First-principles data

La3Gd5O12 (I212121)
functional: DFT (r2SCAN)
unit cell volume (80 atoms): 1335 Å³
volume per atom: 16.69 Å³

trigonal Al3As2Sb (P3m1, trigonal)
functional: DFT (PBEsol)
conventional cell volume: 149.9 Å³
number of formula units Z: 1

orthorhombic MnSnO4H2 (Fdd2, orthorhombic)
functional: r²SCAN+rVV10
cell volume (64 atoms): 597.8 Å³

Zr4NiSn (I422)
functional: vdW-DF3-opt2
unit cell volume (Z = 2): 244.2 Å³

CdHg4Se2Te3 (I-4m2)
functional: rev-vdW-DF2
conventional cell volume: 668.4 Å³
number of formula units Z: 2
volume per atom: 33.42 Å³

monoclinic Ho2OCl3 (C2/m, monoclinic)
functional: r²SCAN+rVV10
volume of the unit cell (Z = 4): 508.1 Å³
volume per atom: 21.17 Å³

monoclinic SnTiSe2Te2 (P2/m, monoclinic)
functional: DFT-LDA
unit cell volume: 153.9 Å³
number of formula units Z: 1

skutterudite cobalt triarsenide
functional: PBE+U
unit cell volume (32 atoms): 564.8 Å³
volume per atom: 17.65 Å³

monoclinic SnCd2SeS3 (Cm, monoclinic)
functional: PET-OMat-S (machine-learned potential)
unit cell volume (14 atoms): 400.5 Å³

tetragonal Gd-Cd-Pb compound GdCdPb2 (P4/mmm, tetragonal)
functional: DFT (r2SCAN)
cell volume: 107.0 Å³
number of formula units Z: 1

monoclinic AlB5N5P (Cm, monoclinic)
functional: PBE+D3(BJ)
cell volume V (Z = 2): 285.8 Å³
volume per atom: 11.91 Å³

Hf3Zr3GaBi2 (P-62m)
functional: DFT (r2SCAN)
unit cell volume (Z = 1): 201.1 Å³

hexagonal ScTiNbB6 (scandium titanium niobium boride) (P6mm, hexagonal)
functional: DFT (r2SCAN)
cell volume V (9 atoms): 82.71 Å³

tetragonal Al3Sb2P (I-4m2, tetragonal)
functional: DFT (PBE)
volume of the conventional unit cell: 321.5 Å³
number of formula units Z: 2

orthorhombic In3BN4 (Cmc2_1, orthorhombic)
functional: PET-OMat-S+D3(BJ) (machine-learned potential)
unit-cell volume (Z = 4): 397.4 Å³

Zn2SSe (P3m1)
functional: Stillinger-Weber (force field)
unit-cell volume: 85.65 Å³
number of formula units Z: 1
volume per atom: 21.41 Å³

cubic HfO2 (hafnium dioxide) (Pa-3, cubic)
functional: PET-OMat-S (machine-learned potential)
unit-cell volume (12 atoms): 138.7 Å³

monoclinic La-Ni-Pt-Zn compound La2NiPtZn (Cm, monoclinic)
functional: hybrid DFT (HSE06)
volume of the conventional unit cell: 218.4 Å³
number of formula units Z: 2
volume per atom: 21.84 Å³

monoclinic TlSeH (P2_1/m, monoclinic)
functional: DFT (r2SCAN)
unit cell volume: 294.8 Å³
number of formula units Z: 4

tetragonal Hf-Co-Au compound Hf5Co2Au (I4/mcm, tetragonal)
functional: DFT (r2SCAN)
cell volume (32 atoms): 585.6 Å³

triclinic Pr2MgCrO6 (praseodymium magnesium chromium oxide) (P-1, triclinic)
functional: hybrid DFT (HSE06)
conventional cell volume: 115.2 Å³
number of formula units Z: 1

tetragonal LuPaO4 (lutetium protactinium oxide) (I4_1/amd, tetragonal)
functional: hybrid DFT (HSE06)
cell volume V: 299.3 Å³
number of formula units Z: 4
volume per atom: 12.47 Å³

CdCl2 (R-3m)
functional: rev-vdW-DF2
conventional cell volume (hexagonal axes): 224.0 Å³
number of formula units Z: 3

hexagonal RbEuGdF6 (rubidium europium gadolinium fluoride) (P-6, hexagonal)
functional: DFT (PBE)
unit cell volume (9 atoms): 139.0 Å³

monoclinic Ce-Ni-Ir compound Ce2NiIr (P2_1/m, monoclinic)
functional: DFT (r2SCAN)
conventional cell volume (Z = 2): 169.4 Å³
volume per atom: 21.17 Å³

orthorhombic Ca-Pd-Mg compound Ca2Pd2Mg (Immm, orthorhombic)
functional: vdW-DF-cx
unit-cell volume: 221.7 Å³
number of atoms in the cell: 10

tetragonal V-Cu compound V7Cu (I4/mmm, tetragonal)
functional: vdW-DF2
unit cell volume: 223.2 Å³
number of formula units Z: 2

TaMo2 (I4/mmm)
functional: DFT (PBE)
cell volume (Z = 2): 98.99 Å³
volume per atom: 16.50 Å³

tetragonal Ba-Mg-Ga-Sn compound BaMgGaSn2 (I-4m2, tetragonal)
functional: DFT (r2SCAN)
conventional cell volume (10 atoms): 286.2 Å³

trigonal GaB2NP2 (P3m1, trigonal)
functional: BLYP
cell volume: 74.26 Å³
number of atoms in the cell: 6
volume per atom: 12.38 Å³

Zn3As2 (P-3m1)
functional: DFT (PBEsol)
unit cell volume: 89.68 Å³
number of formula units Z: 1

HfZrTi2Mn2Ru2 (P-4m2)
functional: MACE-MPA-0 (machine-learned potential)
conventional cell volume: 124.1 Å³
number of formula units Z: 1
volume per atom: 15.52 Å³